As measured, unstrained In2O3 (Ia-3) has an electronic permittivity of 4.08 (single crystal). As measured, unstrained In2O3 (cubic, Tl2O3 type, Ia-3) has a refractive index of 2.08 (at 589.3 nm). In2O3 (R-3) (under +0.75% shear between [11-20] and [1-100]) was studied in GGA-PBEsol (remark: doubtful), where its mean electronic relative permittivity equals 4.838 and its long-wavelength refractive index (mean over directions) equals 2.199.
MgNb2O6 (P2_1/c) (T/K = 600) was studied in r²SCAN, where its cubic forces at classical thermal displacements percent of harmonic equals 20, its four phonon percent of heat carrying phonons scattering equals 9 and its tunnelling percent of conductivity equals 29.
Within r²SCAN, ScAgZn4 (F-43m) is found to have a formation energy of -0.19 eV/atom.
Cs2ZnSnCl6 (Fm-3m) was studied in r2SCAN+rVV10, where its electron density of states mass equals 0.83 m_e, its effective density of conduction states at 300 K equals 1.9e+19 per cm³, its distance to the next conduction band equals 2.27 eV, its hole mass equals 0.65 m_e, its hole density of states mass equals 2.4 m_e and its effective density of valence states at 300 K equals 9.3e+19 per cm³.
Within r²SCAN, LaCr4Se8 (R-3m) (remark: metallic, and in good metals electrons carry most of the heat) is found to have a bulk over shear modulus of 2.06, a longitudinal sound speed of 3.96 km/s, a transverse sound speed of 2.15 km/s, a mean sound speed of 2.40 km/s, a Debye temperature of 246 K and a minimum lattice thermal conductivity of 0.54 W/(m K).
Within r2SCAN0, Mg2SnO4 (Cmc21) is found to have a magnetic moment of 0.00 μB/atom.
Within GGA-PBEsol, FePd6Ni2 (Fmmm) (+2.4% biaxial strain in the (001) plane) is found to have a lattice constant a of 3.912 Å, a lattice constant b of 11.28 Å, a lattice constant c of 11.11 Å, a density of 11.00 g/cm³, a mean distance to the nearest neighbour of 2.566 Å and a shortest distance from Pd to its first shell of neighbours of 2.565 Å.
Cu2CdSiSe3S(001) (Cm) (terminated by a half layer of Cu over Se, from the bulk band edges) was studied in HSE, where its surface electron affinity equals 3.82 eV.
Within r2SCAN+U, Rb2FeF5 (Pnma) is found to have a mean Bader charge (Rb) of 0.91 e, a mean Bader charge (Fe) of 2.11 e and a mean Bader charge (F) of -0.79 e.
CaRhPdAs2 (I-4m2) was studied in r²SCAN, where its resistivity times mean free path along worst axis equals 15.4 ×10⁻¹⁶ Ω m².
N(As) in Al6P5As (C222) (1 of 6 replaced) was studied in HSE, where its computed widest gap near the Fermi level equals 2.119 eV and its computed gap between filled and empty levels equals 2.119 eV.
CuZrS3 (P2_1/m) was studied in r²SCAN, where its electron mass (at 15° from c) equals 1.6 m_e, its electron mass (along b) equals 2.6 m_e and its electron mass (at 15° from the normal to the bc plane) equals 3.7 m_e.
ordered Mg0.5Hg0.5S (R-3m) was studied in r²SCAN, where its electron effective mass equals 0.37 m_e.
Within r2SCAN+rVV10, C30H16N4 (P-1) is found to have a mean Bader basin volume (C) of 10.0 Å³, a mean Bader basin volume (H) of 6.3 Å³ and a mean Bader basin volume (N) of 22.5 Å³.
CsLuAgTe3 (Cmcm) was studied in r2SCAN+rVV10, where its volume equals 34.2 Å³/atom.
Within HSE, F(Te) in chalcopyrite CuGaTe2 is found to have a transition level above valence band (+1/-1) of 0.70 eV and a transition level below conduction band (+1/-1) of 0.69 eV.
ordered CdTe0.25Se0.5S0.25 (I-42m) was studied in r2SCAN + spin-orbit coupling (remark: The undoped crystal's own electrons and holes change the coefficient by 10 μV/K or more up to 10¹⁸ per cm³ at 900 K, and the second set's often at heavier doping and lower temperature too. Those values hang on the gap, and on giving electrons and holes the same relaxation time. r2SCAN usually makes a gap too narrow. HSE06 gives these bands a gap of 1.43 eV), where its undoped Seebeck coefficient (600 K) equals -656 μV/K and its undoped Seebeck coefficient (900 K) equals -438 μV/K.
Within r2SCAN+rVV10 shifted to the HSE06 gap, C22H30N4O12Zn3 (P-1) is found to have a computed onset above band gap of 0.04 eV, an onset of direct absorption at 10 per μm of 3.24 eV and a direct absorption at 589 nm of 0.00 per μm.
Within PBEsol+DMFT at 600 K with a fixed double counting, paramagnetic, CrRu6Ga4Al (Immm) (double counting: fixed, kelvin: 600) is found to have a paramagnet's gap by DMFT of 0.0 eV, a mass enhancement by DMFT of 2.10, an electronic heat capacity coefficient γ by DMFT, per formula unit of 99.0 mJ/(mol K²), a lasting local moment by DMFT of 2.10 μB and an instantaneous local moment by DMFT of 2.73 μB.
Within HSE06 + spin-orbit coupling, holes in AgMg2AlTe4 (I-42m) is found to have a Seebeck coefficient at 300 K (doping 1e+18 per cm³) of 481 μV/K, a Seebeck coefficient at 300 K (doping 1e+19 per cm³) of 293 μV/K, a Seebeck coefficient at 300 K (doping 1e+20 per cm³) of 144 μV/K and a Seebeck coefficient at 300 K (doping 1e+21 per cm³) of 49 μV/K.
Within r²SCAN, Rb4Au7Sn2(10-11) (R-3m) (terminated by a half layer of Au over RbAu) is found to have a work function of 3.03 eV.
MgZrHg (P4/nmm) was studied in HSE, where its computed band gap equals 0.00 eV.
Within r²SCAN, Y3Pt4Al7 (C2/m) is found to have an elastic constant (C44) of 74.6 GPa, an elastic constant (C55) of 35.7 GPa, an elastic constant (C66) of 50.2 GPa, an elastic constant (C15) of -7.5 GPa, an elastic constant (C25) of -3.2 GPa and an elastic constant (C35) of 2.1 GPa.
Sr3Ca3As4P2 (P-62m) was studied in r2SCAN + spin-orbit coupling (remark: The undoped crystal's own electrons and holes change the coefficient by 10 μV/K or more up to 10¹⁹ per cm³ at 600 K and up to 10²⁰ at 900 K, and the second set's often at heavier doping and lower temperature too. Those values, of which some even have their sign reversed, hang on the gap, and on giving electrons and holes the same relaxation time. r2SCAN usually makes a gap too narrow. HSE06 gives these bands a gap of 0.65 eV), where its undoped conductivity over relaxation time (a, 300 K) equals 0.00077 ×10¹⁸ per Ω m s, its undoped conductivity over relaxation time (a, 600 K) equals 0.061 ×10¹⁸ per Ω m s, its undoped conductivity over relaxation time (a, 900 K) equals 0.35 ×10¹⁸ per Ω m s, its undoped conductivity over relaxation time (c, 300 K) equals 0.0051 ×10¹⁸ per Ω m s, its undoped conductivity over relaxation time (c, 600 K) equals 0.44 ×10¹⁸ per Ω m s and its undoped conductivity over relaxation time (c, 900 K) equals 2.7 ×10¹⁸ per Ω m s.